First-principles data

CSi [No. 186], migration of the boron interstitial, 4H, 3+ charge state | DFT-HSE06 | E$_{m}$ in the (0 0 1) plane: 1.50 eV